First-principles data

formula; symmetry; system; method; remark; result
monoclinic Sr4SeS3; C2/m, #12; S_Se, in the growth regime where the defect forms most readily; r²SCAN+rVV10 with HSE06 band edges; -; formation energy with Fermi level at valence band top (charge 0) -0.01 eV
LiBeN2H5F4; Pna21; F vacancy, site 4a at -0.0 0.86 0.48, in equilibrium with the phases into which the crystal would decompose; r²SCAN with HSE06 band edges; further charges may be stable; "formation energy with Fermi level at valence band top (charge +2) -1.01 eV; formation energy with Fermi level at valence band top (charge +1) -1.83 eV"
tetragonal scheelite BiVO4; -; v_V, in the growth regime where the defect forms most readily; r²SCAN with HSE06 band edges; -; "formation energy with Fermi level at valence band top (charge +1) 3.93 eV; formation energy with Fermi level at valence band top (charge 0) 5.26 eV; formation energy with Fermi level at valence band top (charge -1) 6.52 eV; formation energy with Fermi level at valence band top (charge -2) 8.33 eV; formation energy with Fermi level at valence band top (charge -3) 9.97 eV; formation energy with Fermi level at valence band top (charge -5) 12.42 eV"
anti-Ruddlesden-Popper Ca4Sb2O; I4/mmm; C on Sb's site, in the growth that favours it most; r²SCAN+rVV10 with HSE06 band edges; -; "formation energy with Fermi level at valence band top (charge +1) 2.78 eV; formation energy with Fermi level at valence band top (charge 0) 2.79 eV; formation energy with Fermi level at valence band top (charge -1) 3.25 eV"